DFT results

* aluminum antimonide AlSb in P6$_{3}$/mmc: PBEsol+D3(BJ) (remark: doubtful: it includes the strain energy of another functional's geometry) total energy with respect to the Cm structure -151.5 meV atom⁻¹